Calculations on Ca$_{2}$MnAlO$_{5}$ (Ima2) with r2SCAN yield a minimum Al–O interatomic distance of 1.74 Å, a minimum Mn–O interatomic distance of 1.91 Å and a minimum Ca–O interatomic distance of 2.30 Å.